First-principles data

[r2SCAN with hybrid band edges] a-TiZnO3/GaN (remark: a learned potential made the glass; this method failed a lab check: barrier for electrons): ΔE_c (insulator relative to the semiconductor) = 1.03 eV
[r2SCAN+rVV10 with HSE06 band edges] single-layer MoTe2 contacted by In (001) (remark: this method failed a lab check: a barrier's change between two contacts, against spectra): Schottky barrier to the conduction band = 0.468 eV, Schottky barrier to the valence band = 0.908 eV
[r2SCAN with HSE06 band edges] interface between CaMg2 and β-Ga2O3 (001) (remark: this method failed its lab check): Schottky barrier to the conduction band = -0.11 eV, Schottky barrier to the valence band = 4.30 eV
[r2SCAN+rVV10 with HSE06 band edges] CuAu (101) bonded to Zr-terminated orthorhombic perovskite-type CaZrO3 (010): Schottky barrier to the conduction band = 2.55 eV
[r2SCAN+rVV10 with HSE06 band edges] Cu3Au (111) bonded to SnO2-terminated cubic perovskite-type BaSnO3 (001): Schottky barrier to the conduction band = 0.22 eV
[r2SCAN with HSE06 band edges] La5Si3 on Ga2AsSb(001) (remark: this method failed its lab check): Schottky barrier to the conduction band = -0.10 eV, Schottky barrier to the valence band = 0.51 eV
[r2SCAN with HSE06 band edges] interface between AuSn and Si (110) (remark: this method failed its lab check): Schottky barrier to the conduction band = 0.86 eV, Schottky barrier to the valence band = 0.26 eV
[r2SCAN+rVV10 with HSE06 band edges] cubic ZrMo2 (111)/cubic Mg2Sn (111) Schottky contact (remark: this method failed a lab check: a barrier's change between two metals on one substrate): Schottky barrier to the conduction band = 0.12 eV, Schottky barrier to the valence band = -0.07 eV
[r2SCAN+rVV10 with HSE06 band edges] single-layer ZrS2 contacted by Hf (0001) (remark: the sheet didn't stay whole; this method failed a lab check: a barrier's change between two contacts, against spectra): Schottky barrier to the conduction band = 0.661 eV, Schottky barrier to the valence band = 1.33 eV
[r2SCAN with HSE06 band edges] interface between PdCu3 and H-terminated diamond (110) (remark: this method failed its lab check): Schottky barrier to the conduction band = 4.83 eV, Schottky barrier to the valence band = 0.47 eV
[r2SCAN+rVV10 with HSE06 band edges] cubic Laves phase YPt2 (100)/tetragonal CaMoO4 (001) Schottky contact (remark: this method failed a lab check: a barrier's change between two metals on one substrate): Schottky barrier to the conduction band = 0.438 eV, Schottky barrier to the valence band = 4.38 eV
[r2SCAN+rVV10 with HSE06 band edges] L12 Ni3Si (110)/hexagonal SrP (10-10) Schottky contact (remark: this method failed a lab check: a barrier's change between two metals on one substrate): Schottky barrier to the conduction band = 0.74 eV, Schottky barrier to the valence band = 0.39 eV